Calculated properties

ZnBeS2 in Cm; DFT-r2SCAN; cell volume: 271.2 Å³; number of atoms in the cell: 16; volume per atom: 16.95 Å³